Simulation summary

According to r2SCAN with HSE06 band edges, a Zr_Lu center in X1-Lu2SiO5 (site 4e at 0.36 0.14 0.01, in the growth that favours it most) has a defect formation energy ΔH_D,q (q = +1, E_F = E_V) of -3.56 eV, a defect formation energy ΔH_D,q (q = 0, E_F = E_V) of 1.51 eV, a defect formation energy ΔH_D,q (q = -1, E_F = E_V) of 7.83 eV and a defect formation energy ΔH_D,q (q = -2, E_F = E_V) of 14.31 eV.